Computed values

1. Ga2AlPBi2 in I-4m2: PET-MAD-S 1.6 (machine-learned potential) unit-cell volume 334.2 Å³, number of atoms in the cell 12, volume per atom 27.85 Å³